Formula; Symmetry; Method; Mean electronic relative permittivity; Long-wavelength refractive index (mean over directions)
Zn3AsBr3; Pm; DFT (r2SCAN); 4.696; 2.167